Formula & Space group & Functional & Unit cell volume [Å³] & Number of atoms in the cell \\
\hline
tetragonal Ti$_{4}$Ir$_{5}$Al & P4/mmm & r²SCAN & 147.0 & 10 \\